Computed values

CoNiCu2 (P4mm, tetragonal) by PET-OMat-S (machine-learned potential) => unit cell volume 45.19 Å³, number of formula units Z 1
HoMg2 (Fd-3m) by MACE-MPA-0 (machine-learned potential) => unit cell volume (Z = 8) 622.6 Å³
ZrFe6Ga6 (Immm, orthorhombic) by DFT (LDA) => volume of the conventional unit cell 332.0 Å³, number of atoms in the cell 26, volume per atom 12.77 Å³
Sn7GeO16 (Immm, orthorhombic) by DFT (r2SCAN) => cell volume V 563.0 Å³, number of formula units Z 2